{"formula": "Sc23MoSe24S24", "sg": "P1", "xc": "DFT (r2SCAN)", "unit-cell volume (Z = 1) [Å³]": 1544, "volume per atom [Å³]": 21.44}
{"formula": "CsBi2ClF6", "sg": "Imm2", "xc": "r2SCAN+rVV10", "unit-cell volume (20 atoms) [Å³]": 370.8, "volume per atom [Å³]": 18.54}
{"formula": "In4Te5O", "sg": "Cm", "xc": "DFT (r2SCAN)", "unit-cell volume [Å³]": 714.3, "number of atoms in the cell": 20}
{"formula": "Sc5CuSe6S2", "sg": "R3m", "xc": "hybrid DFT (HSE06)", "unit-cell volume (hexagonal axes) [Å³]": 990.3, "number of atoms in the cell": 42}
{"formula": "Co2HfGe", "sg": "Fm-3m", "xc": "DFT (r2SCAN)", "unit-cell volume (Z = 4) [Å³]": 215.7}
{"formula": "Mg3HfPd4", "sg": "P4/mmm", "xc": "DFT (r2SCAN)", "unit-cell volume (8 atoms) [Å³]": 132.0}
{"formula": "ordered In0.125Al0.875N", "sg": "Cm", "xc": "DFT (r2SCAN)", "unit-cell volume [Å³]": 351.7, "number of atoms in the cell": 32}
{"formula": "Ir3Ni4", "sg": "I4/mmm", "xc": "PET-OMat-S (machine-learned potential)", "unit-cell volume (Z = 2) [Å³]": 174.9}
{"formula": "cubic GaAs", "xc": "DFT (r2SCAN)", "unit-cell volume (8 atoms) [Å³]": 183.2, "volume per atom [Å³]": 22.90}
{"formula": "B1 InN", "xc": "RPBE", "unit-cell volume [Å³]": 105.9, "number of formula units Z": 4}
{"formula": "ScAg5", "sg": "P-62m", "xc": "r2SCAN+SOC", "unit-cell volume [Å³]": 107.0, "number of formula units Z": 1}
{"formula": "vacancy-ordered double perovskite Cs2SnI6", "xc": "MACE-MPA-0 (machine-learned potential)", "unit-cell volume [Å³]": 1736, "number of formula units Z": 4}
{"formula": "CsCl", "sg": "P6_3/mmc", "xc": "PET-OMat-S (machine-learned potential)", "unit-cell volume (4 atoms) [Å³]": 177.2, "volume per atom [Å³]": 44.29}
{"formula": "klockmannite CuSe", "sg": "P63/mmc", "xc": "BEEF-vdW", "unit-cell volume (Z = 6) [Å³]": 255.4}
{"formula": "Cs16Ag7Nd8NiBr48", "sg": "I4/mmm", "xc": "HSEsol", "unit-cell volume [Å³]": 5728, "number of atoms in the cell": 160, "volume per atom [Å³]": 35.80}
{"formula": "Ca2P2O7", "sg": "C2/m", "xc": "DFT (PBEsol)", "unit-cell volume (Z = 2) [Å³]": 285.6, "volume per atom [Å³]": 12.98}